Calculated properties

Ta₂Nb [P3̄m1]; r2SCAN meta-GGA; Ta-site V_zz -1.81 ×10²¹ V/m²; η_Q(Ta) 0.00; unsigned quadrupole coupling constant (QCC) of Ta 138 MHz; frequency of the uppermost Ta NQR line 29.7 MHz; Nb-site V_zz 1.12 ×10²¹ V/m²; η_Q(Nb) 0.00
Y₂IrPt₃Ge₄ [P4̄m2]; r2SCAN meta-GGA; bulk resistivity times mean free path along the axis where the product is largest 14.8 ×10⁻¹⁶ Ω m²
CrGa [Fd-3m]; GGA-PBEsol; max. atomic spin moment m_s 1.703 μ_B
MoO2 [Pnma]; r2SCAN+U; density ρ 5.95 g/cm³; energy relative to competing phases 83 meV per atom; total DOS at the Fermi energy 0.06 per eV per atom; vs measured: MoO2 (monoclinic, P21/c): density = 6.34 g/cm³
Sr₂LaInTe₄ [P2/m]; GGA-PBEsol; volume per atom 35.4 Å³/atom
C₁₆H₁₂Cl₂N₄Zn [P1̄]; r2SCAN+rVV10; nearest-neighbour C–H distance 1.08 angstrom; nearest-neighbour C–N distance 1.31 angstrom; nearest-neighbour Zn–N distance 2.06 angstrom; nearest-neighbour Zn–Cl distance 2.23 angstrom
AgScV₂O₇ [C2], conduction electrons; r2SCAN with spin–orbit coupling; thermopower S with 1e+18 carriers/cm³ at 600 K -785 uV/K; thermopower S with 1e+19 carriers/cm³ at 600 K -587 uV/K; thermopower S with 1e+20 carriers/cm³ at 600 K -389 uV/K; thermopower S with 1e+21 carriers/cm³ at 600 K -198 uV/K
SrMgZn₂F₈ [Cmmm], +1.6% biaxial strain in the (001) plane; HSE06 hybrid DFT; calculated direct band gap 7.274 eV